At the DFT (r2SCAN) level, GaAlS2Se (Cm) shows a min. S–1NN distance of 2.180 Å and a largest S–ligand distance in the first coordination shell of 2.329 Å.